r²SCAN run on NbIrCo2 (Amm2), under uniaxial strain of -2% in the [010] direction finished: longest Co bond length in the first coordination shell = 2.772 Å, average lateral strain = 0.531 %
r²SCAN run on Ta2WCo5 (Pmmm), under 12 GPa finished: longest Co bond length in the first coordination shell = 2.687 Å, volumetric change = -4.023 %